Simulation summary

r2SCAN run on Ca₂WRe₂O₁₂(110) surface [C2/c, #15] finished: surface energy = 0.31 J/m²
r2SCAN run on Pd₆CuSn₂ [P4₂/mnm, #136] finished: electrons per atom (filled shells, Sn 5p) = 2.6, band centre from the Fermi level (filled shells, Sn 5p) = -4.12 eV
PBEsol run on Mn₂Al [P-62m, #189] finished: volume = 11.9 Å³ per atom
PET-OMat-S (machine-learned potential) run on BiAlO3 [P4mm], Sb substituting for Bi, 1 in 8 finished: substitution energy = 0.12 eV
r2SCAN run on RbAcPd₆O₈ [Pm-3, #200] finished: field gradient Vzz (Rb) = 0.00 ×10²¹ V/m², field gradient Vzz (Ac) = 0.00 ×10²¹ V/m², field gradient Vzz (O) = -15.7 ×10²¹ V/m², field gradient's asymmetry (O) = 0.00, quadrupole coupling size (O) = 9.74 MHz, highest NQR line (O) = 2.92 MHz
r2SCAN run on YbC2 [I4/mmm], (101) surface, ending in half a plane of Yb over C finished: work function = 1.58 eV
r2SCAN+U run on KTl₂Ni₂F₇ [I4/mmm, #139] finished: volume = 15.0 Å³ per atom
r2SCAN run on Ti₉O₂N₄(11-23) surface [P-3c1, #165] (remark: on (11−23), next to Ti) finished: energy of H2's fragments side by side in r2SCAN = -2.02 eV
r2SCAN run on Ba₂BiScO₆(311) surface [Fm-3m, #225] finished: surface ionization energy = 4.30 eV
HSE06 + SOC run on Al(SO4)F [C2/c], holes finished: Seebeck coefficient at 600 K (doping 1e+18 per cm³) = 780 μV/K, Seebeck coefficient at 600 K (doping 1e+19 per cm³) = 582 μV/K, Seebeck coefficient at 600 K (doping 1e+20 per cm³) = 385 μV/K, Seebeck coefficient at 600 K (doping 1e+21 per cm³) = 196 μV/K
r2SCAN+U run on MgFeSn2O6 [P1] finished: rms displacement at 298 K (Sn, a) = 0.056 Å, rms displacement at 298 K (Sn, b) = 0.057 Å, rms displacement at 298 K (Sn, c) = 0.064 Å, rms displacement at 298 K (O, a) = 0.071 Å, rms displacement at 298 K (O, b) = 0.072 Å, rms displacement at 298 K (O, c) = 0.076 Å
r2SCAN run on Tb₃Pd₃Ga₈ [Imm2, #44] finished: density = 8.86 g/cm³, energy above competing phases = 33 meV/atom, states at Fermi level = 0.32 per eV per atom
r2SCAN run on wurtzite ZnO [P6₃mc, #186], Si–Sn complex (Si_Zn–Sn_Zn) (remark: Si_Zn–Sn_Zn(+4) may not be converged) finished: transition level above valence band (+4/+2) = 0.54 eV
r2SCAN run on Hf₄Zr₂FeAs₂ [Amm2, #38], -3% uniaxial strain along [010] finished: longest distance from Zr to its first shell of neighbours = 2.558 Å, mean transverse strain = 1.050 %
HSE06 run on PbMn₂O₆ [P-31m, #162] finished: computed band gap = 2.25 eV
PBEsol + SOC run on Zr5CuBi3 [P63/mcm] finished: plasma energy = 2.7 eV, root mean square Fermi speed = 0.35 ×10⁶ m/s, coupling weighted logarithmic mean phonon energy = 13 meV, coupling weighted root mean square phonon energy = 16 meV, lambda times mean square phonon energy = 77 meV², phonon energy below which half of lambda lies = 14 meV